Calculated properties

La3Ni6Al2 (Im-3m) was studied in r²SCAN, where its magnetic moment equals 1.42 μB/formula unit.
L11 NiCu was studied in LAK (remark: other calculations of this phase find no net moment), where its magnetic moment per formula unit equals 0.56 μB.